At the r2SCAN+U level, tetragonal Lu2Co2O7 (I4_1/a) shows a quadrupole coupling size (Co) of 132 MHz and a highest NQR line (Co) of 25.9 MHz.

According to DFT (r2SCAN), BaMgGa4 (P6/mmm) has a quadrupole coupling size (Mg) of 0.782 MHz, a highest NQR line (Mg) of 0.235 MHz, a field gradient Vzz (Ga) of 3.28 ×10²¹ V/m², a field gradient's asymmetry (Ga) of 0.00, a quadrupole coupling size (Ga) of 13.6 MHz and a highest NQR line (Ga) of 6.78 MHz.

According to r2SCAN+rVV10, RbCdSbI6 (P312) has a quadrupole coupling size (I) of 542 MHz and a highest NQR line (I) of 146 MHz.

According to r2SCAN+rVV10, rhombohedral In2HfI6 (R-3) has a quadrupole coupling size (Hf) of 117 MHz, a highest NQR line (Hf) of 25.1 MHz, a field gradient Vzz (I) of 15.2 ×10²¹ V/m², a field gradient's asymmetry (I) of 0.20, a quadrupole coupling size (I) of 252 MHz and a highest NQR line (I) of 75.1 MHz.

At the DFT (r2SCAN) level, Ti2NbIr5 (Pbam) shows a quadrupole coupling size (Nb) of 37.8 MHz and a highest NQR line (Nb) of 5.90 MHz.

At the DFT (r2SCAN) level, GdAlO3 (Imma) shows a quadrupole coupling size (Al) of 0.973 MHz and a highest NQR line (Al) of 0.281 MHz.

According to r2SCAN+rVV10, Rb3K3Se4S2 (P-62m) has a quadrupole coupling size (S) of 47.9 MHz and a highest NQR line (S) of 24.0 MHz.

At the r2SCAN+rVV10 level, monoclinic LiZn2GaCl6 (C2/c) shows a quadrupole coupling size (Zn) of 5.56 MHz, a highest NQR line (Zn) of 1.47 MHz, a field gradient Vzz (Ga) of -1.68 ×10²¹ V/m², a field gradient's asymmetry (Ga) of 0.22, a quadrupole coupling size (Ga) of 6.97 MHz and a highest NQR line (Ga) of 3.51 MHz.